Q: What does r2SCAN+rVV10 give for HgGa₄As₄Se (R3m)?
A: The shear elastic modulus is 38.4 GPa, the Young's modulus of elasticity is 97.4 GPa, the Poisson coefficient is 0.27, the theoretical density is 6.05 g/cc, the bulk modulus under hydrostatic loading is 70.0 GPa and the universal elastic anisotropy (AU) is 0.61.

Task: estimate the r²SCAN result for Mg₂CoAuN (P4/mmm).
Answer: shear elastic modulus 67.1 GPa, Young's modulus of elasticity 169 GPa, Poisson coefficient 0.26, theoretical density 7.75 g/cc, bulk modulus under hydrostatic loading 113 GPa and universal elastic anisotropy (AU) 0.32

Q: What does r2SCAN+rVV10 give for SrCaS₂ (P4/mmm)?
A: The shear elastic modulus is 39.4 GPa, the Young's modulus of elasticity is 96.5 GPa, the Poisson coefficient is 0.22, the theoretical density is 3.17 g/cc, the bulk modulus under hydrostatic loading is 58.3 GPa and the universal elastic anisotropy (AU) is 0.47.

Task: estimate the r²SCAN result for Ca₂Mg₃Ga₂ (C2/m).
Answer: shear elastic modulus 24.1 GPa, Young's modulus of elasticity 60.1 GPa, Poisson coefficient 0.25, theoretical density 2.84 g/cc, bulk modulus under hydrostatic loading 39.6 GPa and universal elastic anisotropy (AU) 0.72

Q: What does r2SCAN+rVV10 give for Ba₂AuAs (R3̄m)?
A: The shear elastic modulus is 15 GPa and the Young's modulus of elasticity is 38 GPa.

Q: What does r2SCAN+rVV10 give for Cd₂TeS (R3m)?
A: The shear elastic modulus is 14.4 GPa, the Young's modulus of elasticity is 39.5 GPa, the Poisson coefficient is 0.37, the theoretical density is 5.40 g/cc, the bulk modulus under hydrostatic loading is 50.0 GPa and the universal elastic anisotropy (AU) is 1.4.

Q: What does r²SCAN give for EuIrIn₄ (Cmcm)?
A: The shear elastic modulus is 31.1 GPa, the Young's modulus of elasticity is 81.1 GPa, the Poisson coefficient is 0.30, the theoretical density is 9.38 g/cc, the bulk modulus under hydrostatic loading is 68.2 GPa and the universal elastic anisotropy (AU) is 0.68.

Q: What does r²SCAN give for RhCu₇Al₆ (R3m)?
A: The shear elastic modulus is 52 GPa and the Young's modulus of elasticity is 140 GPa.